With r2SCAN+rVV10, we obtain for C20H20N4O18Tb2 [P-1] a volume of the unit cell of 588.2 Å³ and a number of formula units Z of 1.
Calculations on Mo3TaN4 [P-3m1] with r²SCAN yield a volume of the unit cell of 81.36 Å³ and a number of atoms in the cell of 8.